Computed values

## ordered CuSn0.5Si0.5F6 (space group P-1)
PBEsol+DMFT results
largest lasting moment of a d shell in the paramagnet: 0.970 μB
largest instantaneous moment of a d shell: 0.987 μB

## La3Pt2NiSn3 (space group P-62m), (10-10) surface plane, 6.6 Å thick film
PBEsol+DMFT results
largest lasting moment of a d shell in the paramagnet: 0.080 μB
largest instantaneous moment of a d shell: 1.004 μB
mass enhancement of the quasiparticles: 1.051

## Fe3In (space group P63/mmc), neutral Fe-on-In antisite, 24-atom cell
PBEsol+DMFT results
largest lasting moment of a d shell in the paramagnet: 2.255 μB
largest instantaneous moment of a d shell: 2.634 μB

## Mn3Rh, (111) film, ca. 8 Å thick, outermost manganese exchanged for iron
PBEsol+DMFT results
largest lasting moment of a d shell in the paramagnet: 1.554 μB
largest instantaneous moment of a d shell: 2.526 μB
mass enhancement of the quasiparticles: 3.026

## Pb2MnO3 (space group Immm)
PBEsol+DMFT results
remark: not the ground state
largest lasting moment of a d shell in the paramagnet: 4.220 μB
largest instantaneous moment of a d shell: 4.320 μB

## Mn2FeCoNi2 (space group P3m1), +1.5% shear, axes [11-20] and [1-100]
PBEsol+DMFT results
largest lasting moment of a d shell in the paramagnet: 3.468 μB
largest instantaneous moment of a d shell: 3.640 μB

## Sc4MnCrCo6 (space group C2/m)
PBEsol+DMFT results
largest lasting moment of a d shell in the paramagnet: 3.464 μB
largest instantaneous moment of a d shell: 3.637 μB

## Pd (space group Fm-3m), Ge substituting for Pd, 1 in 27
PBEsol+DMFT results
largest lasting moment of a d shell in the paramagnet: 0.136 μB
largest instantaneous moment of a d shell: 0.737 μB